Calculated properties

| formula | symmetry | method | result |
|---|---|---|---|
| orthorhombic Sc₂RuP | No. 38 | r2SCAN meta-GGA | ε_2^inter(0.5 eV) 43; ε_2^inter(0.75 eV) 38; ε_2^inter(1 eV) 34; ε_2^inter(1.25 eV) 27; ε_2^inter(1.5 eV) 26; ε_2^inter(2 eV) 25 |
| hexagonal Y₃Mg₃Ir₂Pd | No. 189 | r2SCAN meta-GGA | ε_2^inter(0.5 eV) 66; ε_2^inter(0.75 eV) 55; ε_2^inter(1 eV) 44; ε_2^inter(1.25 eV) 35; ε_2^inter(1.5 eV) 29; ε_2^inter(2 eV) 18 |
| orthorhombic Ca₂Ag₄In₅ | No. 71 | r2SCAN meta-GGA | ε_2^inter(0.5 eV) 94; ε_2^inter(0.75 eV) 59; ε_2^inter(1 eV) 39; ε_2^inter(1.25 eV) 28; ε_2^inter(1.5 eV) 27; ε_2^inter(2 eV) 20 |
| hexagonal Hf₄ZnC₂P | No. 187 | r2SCAN meta-GGA | ε_2^inter(3 eV) 13; ε_2^inter(5 eV) 8.6 |
| rhombohedral LaYAsSe | No. 160 | r2SCAN+rVV10 | ε_2^inter(3 eV) 5.5; ε_2^inter(5 eV) 8.4 |
| monoclinic Ca₈Pd₂Sb | No. 12 | r2SCAN meta-GGA | ε_2^inter(3 eV) 6.1; ε_2^inter(5 eV) 4.0 |
| monoclinic NiPtBi₄ | No. 14 | r2SCAN+rVV10 | ε_2^inter(3 eV) 15; ε_2^inter(5 eV) 6.1 |
| Au3Sn4As | Cmmm | r2SCAN meta-GGA | ε_2^inter(3 eV) 7.6; ε_2^inter(5 eV) 2.8 |
| monoclinic Ba₂Rh₂Ge | No. 15 | r2SCAN meta-GGA | ε_2^inter(3 eV) 12; ε_2^inter(5 eV) 4.9 |
| CuZn2 | Cmcm | r2SCAN meta-GGA | ε_2^inter(0.5 eV) 37; ε_2^inter(0.75 eV) 9.0; ε_2^inter(1 eV) 4.3; ε_2^inter(1.25 eV) 2.6; ε_2^inter(1.5 eV) 3.3; ε_2^inter(2 eV) 5.1 |
| Ti2MnIr | P4/mmm | r2SCAN meta-GGA | ε_2^inter(3 eV) 27; ε_2^inter(5 eV) 13 |
| hexagonal Mg₂Ge (magnesium germanide) | No. 189 | r2SCAN meta-GGA | ε_2^inter(3 eV) 25; ε_2^inter(5 eV) 5.5 |
| tetragonal Nb₂Ni₂Zn | No. 127 | r2SCAN meta-GGA | ε_2^inter(0.5 eV) 51; ε_2^inter(0.75 eV) 42; ε_2^inter(1 eV) 41; ε_2^inter(1.25 eV) 36; ε_2^inter(1.5 eV) 33; ε_2^inter(2 eV) 32 |
| cubic Co₂Pd | No. 227 | r2SCAN meta-GGA | ε_2^inter(0.5 eV) 74; ε_2^inter(0.75 eV) 29; ε_2^inter(1 eV) 22; ε_2^inter(1.25 eV) 21; ε_2^inter(1.5 eV) 14; ε_2^inter(2 eV) 25 |
| MgNi4Cu | F-43m | r2SCAN meta-GGA | ε_2^inter(0.5 eV) 148; ε_2^inter(0.75 eV) 64; ε_2^inter(1 eV) 40; ε_2^inter(1.25 eV) 30; ε_2^inter(1.5 eV) 20; ε_2^inter(2 eV) 16 |
| tetragonal BaPd₄Al₈ | No. 139 | r2SCAN meta-GGA | ε_2^inter(3 eV) 15; ε_2^inter(5 eV) 6.7 |